Calculated properties

ThLi₂Rb₂O₄ (C2/m), +0.75% biaxial strain in the (010) plane by HSE06+BSE → refractive index n at 589 nm with electron-hole interaction 1.912
TiAgLaO₄ (P4/nmm), at 3 GPa by HSE06+BSE → refractive index n at 589 nm with electron-hole interaction 2.295